Simulation summary

r²SCAN predicts that BaGaSn₂Zn in I4̄m2 has a formation energy of -0.43 eV/atom.

HSE06 predicts that Cs2LiInF6 in Fm-3m has a formation energy of -2.83 eV/atom.

r2SCAN+rVV10 predicts that CeH₂N₂ in P3̄m1 (non-spin-polarized) has a formation energy of -0.86 eV/atom.

r2SCAN+rVV10 gives Y2IrI2 in P-3m1 a formation energy of -1.21 eV/atom.

PBE predicts that silver tellurate in Fddd has a formation energy of -0.45 eV/atom.

HSE06 predicts that Ba2LaN2H in P-3m1 has a formation energy of -0.78 eV/atom.

r2SCAN+rVV10 gives rubidium tin bromide in Pnma a formation energy of -1.31 eV/atom.

r²SCAN gives Ca₄F₂S₃ in R3̄m a formation energy of -3.03 eV/atom.

RPBE gives CN₂Nb₂Zr in I4/mmm (remark: doubtful: it includes the strain energy of another functional's geometry) a formation energy of -0.90 eV/atom.

PBE predicts that K₂PtS₂ in Immm has a formation energy of -0.95 eV/atom.

r²SCAN predicts that BiO₃Rb in Pm3̄m has a formation energy of -1.16 eV/atom.

r2SCAN+rVV10 gives AuClSe₂ in Cmcm a formation energy of -0.25 eV/atom.